HfNbMo4 [P4mm] by DFT-r2SCAN => unit cell volume 100.6 Å³, number of atoms in the cell 6
Ba2 Cu1 Te3 [P-6] by DFT-PBEsol => unit cell volume 279.6 Å³, number of formula units Z 1
Li2TeS3 [P21/c] by r2SCAN+rVV10 => unit cell volume 481.9 Å³, number of formula units Z 4
SrRh2Zn5 [Immm] by DFT-r2SCAN => unit cell volume (Z = 2) 297.9 Å³
C11H10CuN4O5 [P-1] by r2SCAN+rVV10 => unit cell volume (62 atoms) 569.8 Å³, volume per atom 9.190 Å³
C1 N2 V1 Zr2 [Immm] by PET-OMat-S (machine-learned potential) => unit cell volume 136.7 Å³, number of atoms in the cell 12
Br1 Cl2 La1 [Pm] by SevenNet-0 (machine-learned potential) => unit cell volume (8 atoms) 231.7 Å³
N2 Ti1 Zr1 [Cm] by DFT (LDA) => unit cell volume 250.3 Å³, number of formula units Z 6, volume per atom 10.43 Å³